At the r2SCAN level, RbSm2CuS4 (Cmcm) shows a nearest neighbours (Cu–S) of 2.34 Å, a nearest neighbours (Sm–S) of 2.75 Å and a nearest neighbours (Rb–S) of 3.25 Å.
According to r²SCAN+U, NiO6SbSn (C2/c) has a nearest neighbours (Sb–O) of 1.96 Å, a nearest neighbours (Ni–O) of 2.04 Å and a nearest neighbours (Sn–O) of 2.04 Å.
At the r2SCAN level, palladium zinc silicide (Pd2ZnSi) (Cmcm) shows a nearest neighbours (Pd–Si) of 2.42 Å and a nearest neighbours (Pd–Zn) of 2.71 Å.
At the r²SCAN+rVV10 level, InGaPaCl6 (P-31c) shows a nearest neighbours (Pa–Cl) of 2.65 Å, a nearest neighbours (Ga–Cl) of 2.97 Å and a nearest neighbours (In–Cl) of 3.13 Å.
According to r2SCAN, palladium telluride (Pd2Te) (I4/mmm) has a nearest neighbours (Pd–Te) of 2.70 Å.
At the r²SCAN+U level, cobalt iron fluoride (CoFeF4) (Pnc2) shows a nearest neighbours (Co–F) of 2.03 Å and a nearest neighbours (Fe–F) of 2.03 Å.
According to r2SCAN, intermetallic LaAuZnIn (F-43m) has a nearest neighbours (Au–In) of 3.09 Å, a nearest neighbours (La–Au) of 3.09 Å and a nearest neighbours (La–Zn) of 3.09 Å.
At the r2SCAN level, yttrium manganese gallium carbide (Y2Mn4Ga3C3) (C2) shows a nearest neighbours (Mn–C) of 1.94 Å, a nearest neighbours (Y–C) of 2.38 Å and a nearest neighbours (Ga–Ga) of 2.68 Å.
According to r2SCAN, intermetallic Mg4NbPt5 (P4/mmm) has a nearest neighbours (Mg–Pt) of 2.72 Å and a nearest neighbours (Nb–Pt) of 2.81 Å.
According to r2SCAN, intermetallic HoAu4 (I4/m) has a nearest neighbours (Au–Au) of 2.97 Å and a nearest neighbours (Ho–Au) of 2.98 Å.
According to r²SCAN+U, magnesium iron oxide (Mg5FeO6) (C2/m) has a nearest neighbours (Mg–O) of 2.06 Å and a nearest neighbours (Fe–O) of 2.14 Å.
At the r2SCAN level, intermetallic NbNi2Zn2 (Cmmm) shows a nearest neighbours (Ni–Zn) of 2.48 Å and a nearest neighbours (Nb–Ni) of 2.68 Å.
According to r²SCAN+rVV10, intermetallic Ca2SnBi4 (I4/mmm) has a nearest neighbours (Ca–Bi) of 3.39 Å and a nearest neighbours (Sn–Bi) of 3.39 Å.
At the r²SCAN+U level, titanium vanadium oxide (Ti6VO12) (P-1) shows a nearest neighbours (Ti–O) of 1.89 Å and a nearest neighbours (V–O) of 1.95 Å.
At the r²SCAN+U level, barium yttrium chromium oxide (Ba2YCrO6) (Fm-3m) shows a nearest neighbours (Cr–O) of 1.88 Å, a nearest neighbours (Y–O) of 2.23 Å and a nearest neighbours (Ba–O) of 2.91 Å.
According to r2SCAN, BaBr2·2H2O (C2/c) has a nearest neighbours (O–H) of 0.98 Å, a nearest neighbours (H–Br) of 2.38 Å and a nearest neighbours (Ba–O) of 2.80 Å.
At the r2SCAN level, sodium trichloride (NaCl3) (Pm-3n) shows a nearest neighbours (Cl–Cl) of 2.73 Å and a nearest neighbours (Na–Cl) of 3.05 Å.
At the r2SCAN level, intermetallic HfVGa (P4/nmm) shows a nearest neighbours (V–Ga) of 2.63 Å, a nearest neighbours (V–V) of 2.63 Å and a nearest neighbours (Hf–Ga) of 2.74 Å.
At the r2SCAN level, intermetallic Hf4MnGa3 (Pmm2) shows a nearest neighbours (Ga–Ga) of 2.50 Å, a nearest neighbours (Mn–Ga) of 2.51 Å, a nearest neighbours (Hf–Mn) of 2.76 Å and a nearest neighbours (Hf–Ga) of 2.78 Å.
According to r²SCAN+rVV10, RbCuIrBr6 (C2) has a nearest neighbours (Cu–Br) of 2.44 Å, a nearest neighbours (Ir–Br) of 2.47 Å and a nearest neighbours (Rb–Br) of 3.36 Å.
At the r2SCAN level, intermetallic Y2ZnIn2 (C2/m) shows a nearest neighbours (Zn–In) of 2.66 Å and a nearest neighbours (Y–In) of 3.14 Å.
At the r²SCAN+rVV10 level, C3H6N8 (P-1) shows a nearest neighbours (H–N) of 1.01 Å and a nearest neighbours (C–N) of 1.31 Å.
At the r2SCAN level, intermetallic PdAuAl2 (P4/mmm) shows a nearest neighbours (Pd–Al) of 2.65 Å and a nearest neighbours (Au–Al) of 2.74 Å.
At the r2SCAN level, intermetallic La3AuGa3 (C2/m) shows a nearest neighbours (Ga–Ga) of 2.53 Å, a nearest neighbours (Au–Ga) of 2.67 Å and a nearest neighbours (La–Ga) of 3.22 Å.